DFT results

Sr2Zn5Sn3 (P4mm, No. 99), Mössbauer hyperfine parameters of 119Sn
functional: r²SCAN
mean isomer shift against CaSnO3 or SnO2: 1.90 mm/s

ScPt12Sn3 (P4/mmm, No. 123), Mössbauer hyperfine parameters of 119Sn
functional: r²SCAN
mean isomer shift against CaSnO3 or SnO2: 1.43 mm/s

Ba2SrPd4Sn3 (P-4m2, No. 115), Mössbauer hyperfine parameters of 119Sn
functional: r²SCAN
mean isomer shift against CaSnO3 or SnO2: 1.86 mm/s

GdRu4Sn6 (I-42m, No. 121), Mössbauer hyperfine parameters of 119Sn
functional: r²SCAN
mean isomer shift against CaSnO3 or SnO2: 1.87 mm/s

In2GaSn3 (Cmmm), 119Sn Mössbauer spectrum
functional: r²SCAN
mean isomer shift against CaSnO3 or SnO2: 2.82 mm/s

Ba3AlSn3 (C2/m, No. 12), Mössbauer hyperfine parameters of 119Sn
functional: r²SCAN
mean isomer shift against CaSnO3 or SnO2: 2.03 mm/s

Ba3Pt4Sn4 (Immm, No. 71), Mössbauer hyperfine parameters of 119Sn
functional: r²SCAN
mean isomer shift against CaSnO3 or SnO2: 1.85 mm/s